First-principles data

[r2SCAN] Ga3Nb5 in I4/mcm: K0 = 176 GPa
[r²SCAN+rVV10] Cu2BiTlCl6 in R-3: ΔE_hull = 68 meV per atom, E_coh per atom = 3.05 eV per atom, theoretical density = 4.47 g/cm3, formation energy with SOC = -0.886 eV per atom
[r2SCAN] Pd3Ti3GeSi2 in P-62m: unit-cell parameter a = 6.444 Å, cell length c = 3.773 Å, theoretical density = 7.241 g/cm3, mean nearest-neighbour (NN) spacing = 2.514 Å
[r²SCAN+rVV10 with HSE06 band edges] InSiTe3 in P-31m, Te vacancy: number of unpaired electrons (q = +2) = 0.00, number of unpaired electrons (q = +1) = 1, number of unpaired electrons (q = 0) = 0.00
[r2SCAN] InY3S6 in Pnnm: me* along c = 0.34 m_e, me*[100] = 0.63 m_e, effective mass of electrons along the crystallographic b axis = 1.7 m_e
[r2SCAN] OsB2 in P63/mmc: position of the reflectivity dip = 660 nm, dip reflectivity R_dip = 41 %
[r²SCAN+U] CrGaNiO4 in Imma: pressure derivative of the band gap = 6.9 meV/GPa, calculated hydrostatic deformation potential of the gap (dE_g/dlnV) = -1.49 eV, calculated hydrostatic deformation potential of the lowest direct gap (dE/d ln V) = -1.99 eV, logarithmic derivative of the magnetic moment with respect to volume = 0.13, bulk modulus of elasticity = 214 GPa
[r²SCAN+U] NiHfF6 in R-3, at 600 K: 50% quantile of the κL-weighted phonon frequency distribution for a 100 nm grain size = 62 cm^-1, 90% quantile of the κL-weighted phonon frequency distribution for a 100 nm grain size = 199 cm^-1
[r²SCAN+U, with HSE06's ε∞] FeTlF4 in P21/m: low-frequency dielectric constant = 13.4
[r²SCAN+rVV10] MnBaSi in P4/nmm: Ba 5d projected DOS at the Fermi level (states/eV per Ba atom) = 0.15, Mn 3d projected DOS at the Fermi level (states/eV per Mn atom) = 0.16, Si 3p projected DOS at the Fermi level (states/eV per Si atom) = 0.15
[r2SCAN] Ni5CuAl2 in I4/mmm: zz component of the Cu electric-field-gradient tensor in its principal axis system = -3.82 ×10²¹ V/m², EFG asymmetry parameter η at the Cu site = 0.00, magnitude of the Cu quadrupole coupling constant = 20.3 MHz, highest Cu NQR frequency = 10.2 MHz, zz component of the Al electric-field-gradient tensor in its principal axis system = 0.48 ×10²¹ V/m², EFG asymmetry parameter η at the Al site = 0.31
[r2SCAN] Sr3LaPt2 in C2/m: elastic constant C46 = -0.8 GPa
[r2SCAN] InAu6La in Pmm2: Fermi-level density of states = 0.36 per eV per atom
[r2SCAN] Al2BiS4 in P4/nnc, (100) face, terminated by 2 S, with BiAl2 beneath, from the bulk band edges: surface ionization potential (IP) = 6.89 eV
[r²SCAN + SOC] CdLi2SiO4 in Pmn21, holes: highest power factor normalised by the relaxation time at 300 K = 24 ×10¹⁰ W/(m K² s), highest power factor normalised by the relaxation time at 600 K = 36 ×10¹⁰ W/(m K² s), highest power factor normalised by the relaxation time at 900 K = 36 ×10¹⁰ W/(m K² s)
[r2SCAN] Ti3SiC2 MAX phase: mean Ti on-site force constant = 280 N/m, mean Si on-site force constant = 102 N/m, mean C on-site force constant = 266 N/m
[r2SCAN] Ga5Zn2Ti5 in C2/m: zz component of the Zn electric-field-gradient tensor in its principal axis system = 3.49 ×10²¹ V/m², EFG asymmetry parameter η at the Zn site = 0.26, magnitude of the Zn quadrupole coupling constant = 10.3 MHz, highest Zn NQR frequency = 3.05 MHz
[r²SCAN+rVV10 with HSE06 band edges] ZrKCsS3 in C2/c, interstitial H atom (remark: further charges may be stable): (1-/1+) charge transition level above the VBM = 1.94 eV, (1-/1+) charge transition level below the CBM = 1.06 eV
[HSE06+D3(BJ)] HfTe3 in P21/m: volume = 26.8 Å³ per atom
[HSE06] Cu2TlKCl4 in I222, (010) face, 18.4 Å film: calculated direct band gap = 4.078 eV
[HSE06] RuIrGeSi in Cmmm: volume = 13.3 Å³ per atom
[r²SCAN with HSE06 band edges] SiGe (110) with a ScNi5 overlayer (remark: this method failed its lab check): electron barrier height = 0.62 eV, hole barrier height = 0.42 eV
[HSEsol] AuGaTe3 in P-1, (110) surface, 13.3 Å film (remark: doubtful: it includes the strain energy of another functional's geometry): surface energy σ = 0.42 J/m2
[PBEsol] Zn2SiF8 in C2/m: VRH shear modulus G = 29.45 GPa, Young's modulus E in the Hill approximation = 78.29 GPa, isotropic Poisson ratio (VRH) = 0.329, longitudinal wave velocity of the polycrystalline aggregate = 5.188 km/s, shear sound speed (polycrystalline) = 2.619 km/s
[r²SCAN+U+rVV10] RbKCo2Br8 in P1: electron density-of-states effective mass = 11 m_e, electron effective density of states (Nc) at 300 K = 8.6e+20 cm^-3, separation between the lowest conduction band and the next one of the same spin = 0.06 eV, effective mass of holes = 11 m_e, m*_DOS,h = 8.7 m_e, valence band effective density of states Nv at 300 K = 6.5e+20 cm^-3
[r²SCAN+rVV10, from the Fermi surface] BeHfAs in P-6m2: ⟨ħω_p⟩ = 7.01 eV
[r2SCAN] OsCaTl2O6 in C2/m: calculated bandgap = 0.06 eV
[r²SCAN + SOC] FeWNb14 in P4/mmm: W orbital magnetic moment (spin quantization axis along c) = -0.002 μ_B, orbital magnetic moment of tungsten with spins along the a axis = -0.005 μ_B
[PET-MAD-S 1.6 (machine-learned potential)] Be2Ge2P3Bi in C2 (remark: without LO-TO splitting): maximum zone-center phonon frequency (no LO-TO splitting) = 574 cm^-1
[r2SCAN] LaNi2SbAs in P4/nmm: 5s-projected electron count per Sb site in the occupied bands = 1.5, occupied Sb 5s band center relative to the Fermi level = -10.14 eV, 5p-projected electron count per Sb site in the occupied bands = 3.6, occupied Sb 5p band center relative to the Fermi level = -3.64 eV, 4s-projected electron count per As site in the occupied bands = 1.6, occupied As 4s band center relative to the Fermi level = -11.51 eV
[PET-OMat-S (machine-learned potential)] ZrLiNaF6 in P312 (remark: without LO-TO splitting): maximum zone-center phonon frequency (no LO-TO splitting) = 556 cm^-1
[r2SCAN] L12 Ir3Sc: median phonon energy weighted by contribution to the resistivity at 77 K = 14 meV